* ZrNbCu2Sn4 (Cm), at 4 GPa: DFT (PBEsol) V/N 18 A^3/atom
* LuSi₂NbO₈ (No. 82): PET-OMat-S+D3(BJ) (machine-learned potential) V/N 10 A^3/atom